Calculated properties

When Sc<sub>2</sub>Hf<sub>3</sub>N<sub>4</sub> (P-3m1) is calculated with optB88-vdW, the unit cell volume (9 atoms) is 115.3 Å³.
When LaPd5As3 (Cmcm) is calculated with r²SCAN, the unit cell volume is 657.4 Å³ and the number of formula units Z is 4.
We ran r2SCAN+U on TlNi<sub>3</sub>O<sub>6</sub> (C2/m) and found that its volume of the unit cell (20 atoms) is 235.2 Å³.
When SmPdSn (Pnma) is calculated with r²SCAN, the volume of the unit cell (Z = 4) is 274.3 Å³.
When NiCoSi (P4/nmm) is calculated with r²SCAN (remark: doubtful), the conventional cell volume is 67.69 Å³ and the number of atoms in the cell is 6.
We ran r²SCAN on BaAgSn (P-6m2) and found that its unit cell volume is 185.6 Å³, its number of atoms in the cell is 6 and its volume per atom is 30.94 Å³.
We ran r2SCAN+rVV10 on La<sub>4</sub>Bi<sub>4</sub>O<sub>3</sub>S<sub>8</sub>F (I-42m) and found that its unit cell volume is 888.0 Å³ and its number of atoms in the cell is 40.
We ran r²SCAN on CsLiSO<sub>4</sub> (Pnma) and found that its unit-cell volume is 451.9 Å³, its number of formula units Z is 4 and its volume per atom is 16.14 Å³.
We ran r²SCAN on SrAu<sub>5</sub> (P6/mmm) (remark: doubtful: the k-mesh, or the interpolation on it, may be too coarse) and found that its unit cell volume is 127.8 Å³, its number of atoms in the cell is 6 and its volume per atom is 21.29 Å³.
When Ta<sub>4</sub>CN (P31m) is calculated with PBEsol, the cell volume is 239.6 Å³, the number of formula units Z is 3 and the volume per atom is 13.31 Å³.
We ran r2SCAN+SOC on Al4BNSb4 (R3m) and found that its unit-cell volume (hexagonal axes, Z = 3) is 689.5 Å³.
When ordered CdS<sub>0.5</sub>Se<sub>0.5</sub> (Pmmn) is calculated with SevenNet-0 (machine-learned potential), the unit cell volume (8 atoms) is 178.7 Å³.
When CoSc<sub>3</sub>N (Pm-3m) is calculated with PET-OMat-S (machine-learned potential), the unit cell volume is 81.98 Å³ and the number of atoms in the cell is 5.
We ran PBE+U on LiAgNi<sub>2</sub>F<sub>6</sub> (Cmcm) and found that its unit cell volume (Z = 4) is 464.4 Å³.
We ran vdW-DF2 on PtCuTe4 (P2/m) and found that its conventional cell volume is 176.7 Å³ and its number of formula units Z is 1.
We ran r2SCAN+rVV10 on KYGeS3 (P21/m) and found that its volume of the conventional unit cell (Z = 2) is 315.6 Å³.
When Nb<sub>2</sub>CoIrPb<sub>2</sub> (P-4m2) is calculated with SevenNet-0 (machine-learned potential), the unit-cell volume is 119.9 Å³, the number of formula units Z is 1 and the volume per atom is 19.99 Å³.
When In6P3As2Sb (P-4m2) is calculated with GFN1-xTB (tight binding), the conventional cell volume is 338.1 Å³ and the number of atoms in the cell is 12.
When Rh<sub>7</sub>CuGe<sub>8</sub> (Pm) is calculated with r²SCAN, the cell volume V (Z = 1) is 241.9 Å³ and the volume per atom is 15.12 Å³.
We ran AM05 on SrAs<sub>2</sub>Se<sub>2</sub>S<sub>2</sub> (P1) and found that its unit cell volume is 195.3 Å³ and its number of atoms in the cell is 7.
When Nb<sub>3</sub>Se<sub>4</sub> (P6<sub>3</sub>/m) is calculated with vdW-DF, the conventional cell volume is 326.7 Å³ and the number of formula units Z is 2.
When Mn<sub>6</sub>FeZnN<sub>2</sub> (P4/mmm) is calculated with r²SCAN, the unit cell volume is 121.5 Å³ and the number of atoms in the cell is 10.
We ran r²SCAN on Sc<sub>2</sub>Fe<sub>2</sub>RuAl (Cmcm) and found that its unit cell volume (Z = 4) is 376.6 Å³.
We ran LDA on double perovskite Ba2MgWO6 (Fm-3m) and found that its conventional cell volume is 509.6 Å³ and its number of atoms in the cell is 40.
When FeRuGa6 (Pmn21) is calculated with B3LYP, the cell volume V is 277.1 Å³, the number of atoms in the cell is 16 and the volume per atom is 17.32 Å³.
When ZrSe (P63/mmc) is calculated with PBEsol, the conventional cell volume is 77.07 Å³ and the number of formula units Z is 2.
When Na<sub>2</sub>ScPuTe<sub>4</sub> (P2/m) is calculated with r2SCAN+rVV10, the unit cell volume is 244.1 Å³ and the number of formula units Z is 1.
When SnI2 (R-3m) is calculated with rVV10, the unit-cell volume (hexagonal axes) is 745.2 Å³ and the number of atoms in the cell is 18.
When Fe6AlGe (P4/mmm) is calculated with HISS (remark: doubtful: it relaxed to a cell whose proportions differ from the given one's by over 8%), the cell volume V (Z = 1) is 104.6 Å³.
When 3C-SiC is calculated with r²SCAN, the conventional cell volume is 82.61 Å³, the number of atoms in the cell is 8 and the volume per atom is 10.33 Å³.
We ran r²SCAN on MnFe3 (P4/mmm) and found that its cell volume is 46.16 Å³ and its number of atoms in the cell is 4.
When Ni (Fm-3m) is calculated with r2SCAN0, the conventional cell volume is 47.92 Å³ and the number of atoms in the cell is 4.